Calculations on orthorhombic TaIr₅ in Cmmm (ε_biax = +0.75% in the (001) plane) with r2SCAN (remark: without LO-TO splitting) yield a highest optical phonon frequency at Γ of 203 cm⁻¹.
With r2SCAN, we obtain for tetragonal YCo₂As₂ in I4/mmm a G of 71.9 GPa, a Young's modulus E of 182 GPa, a Poisson ratio of 0.27, a theoretical density of 7.55 g cm⁻³, an incompressibility K of 131 GPa and an A_U of 0.13.
Calculations on RhPdGa2 in C2/m with r2SCAN yield an interband part of Im ε(ω) at a photon energy of 3 eV of 11 and an interband part of Im ε(ω) at a photon energy of 5 eV of 7.3.
With HSE06, we obtain for orthorhombic magnesium metastannate (MgSnO₃) in Ibca a net magnetization of 0.00 μ_B/atom.